Computed values

[hybrid DFT (HSE06)] Tl2LiAgThO4 [Cm]: d_avg (Tl site to first-shell neighbours) = 2.484 angstrom